Calculated properties

We ran r2SCAN+D3(BJ) on ZrHf2S2Se4 (C2/m) ((001) plane strained biaxially by -1%) and found that its lowest optical phonon at the zone centre (negative if imaginary) is 55.61 cm⁻¹.
When Fe3Rb5O6 (I-42d) is calculated with r2SCAN+U (remark: without LO-TO splitting), the highest zone-center phonon frequency is 743 cm⁻¹.